Computed values

tetragonal Zn4Au5Ge (No. 123) was studied in r2SCAN meta-GGA, where its conventional cell volume equals 161.6 Å³ and its number of atoms in the cell equals 10. tetragonal SnSrO3 (No. 140) was studied in r²SCAN+D3(BJ), where its unit cell volume equals 263.3 Å³ and its number of formula units Z equals 4. trigonal MnN6 (No. 164) was studied in DFT (PBE), where its cell volume V equals 104.2 Å³, its number of atoms in the cell equals 7 and its volume per atom equals 14.89 Å³. PtSe2 (Pnnm) was studied in PET-OMat-S (machine-learned potential), where its unit cell volume equals 127.7 Å³ and its number of atoms in the cell equals 6. delafossite InCuO2 (No. 166) was studied in DFT (PBEsol), where its unit cell volume (hexagonal axes, Z = 3) equals 162.5 Å³. Within PBE0, Cr8Hf7MoF48 (I4/mmm) is found to have a cell volume V of 2225 Å³ and a number of formula units Z of 2. orthorhombic WTa5 (No. 65) was studied in PET-OMat-S (machine-learned potential), where its unit cell volume equals 214.4 Å³, its number of atoms in the cell equals 12 and its volume per atom equals 17.87 Å³. Within r²SCAN+rVV10, rhombohedral Ti3CrS8 (No. 166) is found to have a unit cell volume (hexagonal axes) of 697.7 Å³, a number of atoms in the cell of 36 and a volume per atom of 19.38 Å³. WSeTe (P-6m2) was studied in MACE-MPA-0+D3(BJ) (machine-learned potential), where its unit cell volume (6 atoms) equals 134.2 Å³. Within DFT (PBEsol), yellow-phase PbCsI3 is found to have a unit-cell volume (Z = 4) of 876.5 Å³. Within r2SCAN meta-GGA, rhombohedral Zr3Sc5N8 (No. 166) is found to have a unit cell volume (hexagonal axes) of 557.8 Å³ and a number of atoms in the cell of 48. monoclinic Ga4PAs3 (No. 8) was studied in PW91, where its cell volume equals 372.9 Å³ and its number of formula units Z equals 2. cubic ZnCa3O (No. 221) was studied in r2SCAN meta-GGA, where its unit-cell volume (Z = 1) equals 110.8 Å³. monoclinic AgP2 (No. 14) was studied in DFT (PBEsol), where its unit cell volume (12 atoms) equals 219.2 Å³ and its volume per atom equals 18.26 Å³. Within DFT (PBEsol), Ba2FeTaO6 (P4/mmm) is found to have a volume of the unit cell (10 atoms) of 131.2 Å³. Within r²SCAN+rVV10, tetragonal SnAg4 (No. 87) is found to have a conventional cell volume of 181.0 Å³ and a number of formula units Z of 2.